Q: What does r²SCAN+rVV10 give for HfTiS<sub>4</sub> in No. 10?
A: The heat capacity at 50 K and constant volume is 30.0 J/(mol K), the heat capacity at 100 K and constant volume is 72.0 J/(mol K), the heat capacity at 200 K and constant volume is 118.8 J/(mol K), the heat capacity at 298 K and constant volume is 134.4 J/(mol K), the heat capacity at 600 K and constant volume is 145.8 J/(mol K) and the heat capacity at 1000 K and constant volume is 148.2 J/(mol K).

Q: What does DFT-PBEsol give for AgGaTe<sub>2</sub> in No. 122?
A: The average linear CTE at 300 K is 6.622 ppm/K, the Grüneisen constant γ at 300 K is 0.726, the constant-pressure heat capacity at 300 K is 97.00 J/(mol K) and the entropy (298.15 K) is 177.40 J/(mol K).
Measurements on it find a linear thermal expansion coefficient of 4.2 10⁻⁶/K and a standard entropy of 186.8 J/(mol K) (298 K, EMF).

Q: What does PET-OMAD-S (machine-learned potential) give for defect chalcopyrite ZnGa2Te4 in I-4?
A: The average linear CTE at 300 K is 9.845 ppm/K, the Grüneisen constant γ at 300 K is 0.717, the constant-pressure heat capacity at 300 K is 169.47 J/(mol K) and the entropy (298.15 K) is 296.73 J/(mol K).
Measurements on ZnGa2Te4 (phase not stated) find a heat capacity of 174.8 J/(mol K) (300 K, smoothed values).

Q: What does DFT-r2SCAN give for LaTaN2 in Pnma?
A: The ΔE<sub>hull</sub> is 54 meV/atom, the crystal binding energy relative to isolated atoms is 6.83 eV per atom, the DOS at the Fermi level is 0.28 per eV per atom, the unenhanced Sommerfeld coefficient γ is 2.64 mJ/(mol K²), the mass per unit volume is 10.32 g/cc and the SOC-corrected formation energy is -1.458 eV per atom.

Task: estimate the r²SCAN+U result for Sr<sub>3</sub>Fe<sub>2</sub>RuO<sub>9</sub> in No. 164.
Answer: ΔE<sub>hull</sub> 17 meV/atom, DOS at the Fermi level 0.07 per eV per atom, unenhanced Sommerfeld coefficient γ 2.6 mJ/(mol K²) and mass per unit volume 5.77 g/cc

Task: estimate the DFT-r2SCAN result for MgFeGa in P4/nmm.
Answer: ΔE<sub>hull</sub> 95 meV/atom, crystal binding energy relative to isolated atoms 3.12 eV per atom, DOS at the Fermi level 0.59 per eV per atom, unenhanced Sommerfeld coefficient γ 4.17 mJ/(mol K²) and mass per unit volume 5.18 g/cc

Q: What does PBEsol+DMFT give for HfZrCoAs in No. 11?
A: The electronic specific-heat coefficient γ is 7.220 mJ/(mol K²).

Q: What does DFT-r2SCAN give for Mg<sub>2</sub>MoIr<sub>5</sub>B<sub>2</sub> in No. 127?
A: The ΔE<sub>hull</sub> is 39 meV/atom, the crystal binding energy relative to isolated atoms is 6.15 eV per atom, the DOS at the Fermi level is 0.22 per eV per atom, the unenhanced Sommerfeld coefficient γ is 5.1 mJ/(mol K²), the mass per unit volume is 14 g/cc and the SOC-corrected formation energy is -0.432 eV per atom.

Task: estimate the PBEsol+DMFT result for GdPdAl(10-10) in No. 189 (6.2 Å film).
Answer: electronic specific-heat coefficient γ 4.884 mJ/(mol K²)

Task: estimate the DFT-r2SCAN result for BaAl<sub>2</sub>(P<sub>2</sub>O<sub>7</sub>)<sub>2</sub> in No. 2.
Answer: S<sub>vib</sub>(50 K) 19 J/(mol K), S<sub>vib</sub>(100 K) 67 J/(mol K), S<sub>vib</sub>(200 K) 187 J/(mol K), S<sub>vib</sub>(298 K) 298 J/(mol K), S<sub>vib</sub>(600 K) 569 J/(mol K) and S<sub>vib</sub>(1000 K) 808 J/(mol K)

Task: estimate the DFT-r2SCAN result for LaCuAlSi<sub>2</sub> in No. 119.
Answer: ΔE<sub>hull</sub> 60 meV/atom, crystal binding energy relative to isolated atoms 4.66 eV per atom, DOS at the Fermi level 0.40 per eV per atom, unenhanced Sommerfeld coefficient γ 4.70 mJ/(mol K²) and mass per unit volume 5.23 g/cc

Q: What does DFT-r2SCAN give for Ta<sub>3</sub>AlB<sub>8</sub> in No. 191?
A: The frequency of the lowest Γ-point optical mode (negative values denote imaginary frequencies) is 78.89 cm-1, the average linear CTE at 300 K is 7.469 ppm/K, the Grüneisen constant γ at 300 K is 1.970, the constant-pressure heat capacity at 300 K is 198.0 J/(mol K) and the entropy (298.15 K) is 189.2 J/(mol K).

Q: What does DFT-r2SCAN give for MnCo₂AuN in P4/mmm?
A: The ΔE<sub>hull</sub> is 43 meV/atom, the crystal binding energy relative to isolated atoms is 4.37 eV per atom, the DOS at the Fermi level is 0.47 per eV per atom, the unenhanced Sommerfeld coefficient γ is 5.60 mJ/(mol K²), the mass per unit volume is 10.92 g/cc and the SOC-corrected formation energy is -0.201 eV per atom.

Q: What does DFT-r2SCAN give for Sr<sub>2</sub>Au<sub>8</sub>Bi in No. 12?
A: The ΔE<sub>hull</sub> is 83 meV/atom, the crystal binding energy relative to isolated atoms is 3.45 eV per atom, the DOS at the Fermi level is 0.31 per eV per atom, the unenhanced Sommerfeld coefficient γ is 8.0 mJ/(mol K²), the mass per unit volume is 13.23 g/cc and the SOC-corrected formation energy is -0.401 eV per atom.

Q: What does DFT-r2SCAN give for RbClO<sub>3</sub> in No. 160?
A: The S<sub>vib</sub>(50 K) is 24.0 J/(mol K), the S<sub>vib</sub>(100 K) is 61.0 J/(mol K), the S<sub>vib</sub>(200 K) is 111.0 J/(mol K), the S<sub>vib</sub>(298 K) is 145.5 J/(mol K), the S<sub>vib</sub>(600 K) is 218.5 J/(mol K) and the S<sub>vib</sub>(1000 K) is 278.0 J/(mol K).
In the lab, RbClO3 (R3m) shows a standard entropy of 152 J/(mol K) (298 K).

Q: What does DFT-r2SCAN give for Li6MoN4 in P42/nmc?
A: The S<sub>vib</sub>(50 K) is 3 J/(mol K), the S<sub>vib</sub>(100 K) is 19 J/(mol K), the S<sub>vib</sub>(200 K) is 78 J/(mol K), the S<sub>vib</sub>(298 K) is 143 J/(mol K), the S<sub>vib</sub>(600 K) is 298 J/(mol K) and the S<sub>vib</sub>(1000 K) is 429 J/(mol K).

Task: estimate the r²SCAN, harmonic result for ZrSnO<sub>4</sub> in No. 13.
Answer: upper-to-lower edge frequency ratio of the lowest phonon band gap (r2SCAN, 1 if no gap) 1, phonon zero-point energy computed with the r2SCAN functional 68.8 meV/atom and entropy of lattice vibrations at 298 K at the r2SCAN level 108.0 J/(mol K)

Q: What does DFT-r2SCAN give for Mg<sub>14</sub>CrGa in No. 187?
A: The ΔE<sub>hull</sub> is 50 meV/atom, the crystal binding energy relative to isolated atoms is 1.87 eV per atom, the DOS at the Fermi level is 0.37 per eV per atom, the unenhanced Sommerfeld coefficient γ is 14.1 mJ/(mol K²) and the mass per unit volume is 2.24 g/cc.

Task: estimate the r²SCAN+rVV10 result for amorphous Sb50Ga13Si7S30 (remark: a learned potential made the glass; the alloy has partly unmixed).
Answer: S<sub>vib</sub>(300 K) 4.59 k_B per atom and phonon zero-point energy 32.0 meV/atom

Task: estimate the DFT-r2SCAN result for Ni<sub>2</sub>Ir in No. 12.
Answer: ΔE<sub>hull</sub> 63 meV/atom, crystal binding energy relative to isolated atoms 5.43 eV per atom, DOS at the Fermi level 1.10 per eV per atom, unenhanced Sommerfeld coefficient γ 7.80 mJ/(mol K²), mass per unit volume 14.29 g/cc and SOC-corrected formation energy 0.040 eV per atom

Q: What does PBEsol+DMFT give for YNiP<sub>2</sub> in No. 119?
A: The electronic specific-heat coefficient γ is 3.236 mJ/(mol K²).

Task: estimate the PBEsol+DMFT result for Mo<sub>2</sub>Ga<sub>2</sub>C in No. 194.
Answer: electronic specific-heat coefficient γ 4.845 mJ/(mol K²)

Task: estimate the DFT-r2SCAN result for La2ZnGa in P4/mmm.
Answer: ΔE<sub>hull</sub> 41 meV/atom, crystal binding energy relative to isolated atoms 3.52 eV per atom, DOS at the Fermi level 0.97 per eV per atom, unenhanced Sommerfeld coefficient γ 9.12 mJ/(mol K²) and mass per unit volume 6.41 g/cc

Task: estimate the DFT-r2SCAN result for SrPt<sub>4</sub>Bi in No. 216.
Answer: ΔE<sub>hull</sub> 101 meV/atom, crystal binding energy relative to isolated atoms 4.98 eV per atom, DOS at the Fermi level 0.78 per eV per atom, unenhanced Sommerfeld coefficient γ 11.10 mJ/(mol K²), mass per unit volume 15.33 g/cc and SOC-corrected formation energy -0.454 eV per atom